Calculated properties

We ran r²SCAN on Hf₂Pt₃Zn (P4mm) and found that its cell volume is 102.3 Å³, its number of formula units Z is 1 and its volume per atom is 17.05 Å³. When HfZrS₄ (I4̄m2) is calculated with PBEsol, the cell volume is 273.7 Å³ and the number of formula units Z is 2. When rock-salt GaN is calculated with HSE06, the cell volume is 74.56 Å³ and the number of atoms in the cell is 8. When FeB-type HfSi (Pnma) is calculated with CHGNet 0.3.0 (machine-learned potential), the cell volume is 137.3 Å³, the number of atoms in the cell is 8 and the volume per atom is 17.16 Å³. When Be₂(BO₃)Cl (R3̄c) is calculated with r²SCAN, the cell volume (hexagonal axes, 42 atoms) is 529.2 Å³ and the volume per atom is 12.60 Å³. We ran PET-OMat-S (machine-learned potential) on CoNiV₂Sb₄ (P312) (remark: doubtful: it relaxed to a cell whose proportions differ from the given one's by over 8%) and found that its cell volume is 442.5 Å³, its number of atoms in the cell is 24 and its volume per atom is 18.44 Å³. We ran revPBE+D3 on B2 HoRh and found that its cell volume is 37.76 Å³, its number of formula units Z is 1 and its volume per atom is 18.88 Å³. When Bi16Ge16IrTe47 (Cm) is calculated with r2SCAN+rVV10, the cell volume (Z = 2) is 5309 Å³. We ran r²SCAN on Ru₄Co₂PdNi (Amm2) (remark: doubtful) and found that its cell volume (16 atoms) is 204.3 Å³. We ran HSE06 on CoSc2VN4 (P-1) and found that its cell volume (Z = 2) is 161.8 Å³. When PtCu₂Al₄ (Cmmm) is calculated with PBEsol, the cell volume (14 atoms) is 202.7 Å³. When delafossite LaCuO₂ (R3̄m) is calculated with LDA, the cell volume (hexagonal axes, 12 atoms) is 207.3 Å³ and the volume per atom is 17.27 Å³. When Li₃Au (Fm3̄m) is calculated with r²SCAN, the cell volume is 245.2 Å³, the number of formula units Z is 4 and the volume per atom is 15.33 Å³. When TiZr2N3 (P-3m1) is calculated with PET-OMAD-S (machine-learned potential), the cell volume (6 atoms) is 65.75 Å³. When Dy₂O₃ (C2/m) is calculated with r²SCAN, the cell volume is 546.8 Å³, the number of atoms in the cell is 40 and the volume per atom is 13.67 Å³. When K₂MoO₄ (C2/m) is calculated with PBEsol, the cell volume (Z = 4) is 503.6 Å³.